Simulation summary

At the r2SCAN level, intermetallic Mn$_{2}$CrAl [P4/mmm, tetragonal] shows a D(E$_{F}$) of 0.72 per eV per atom.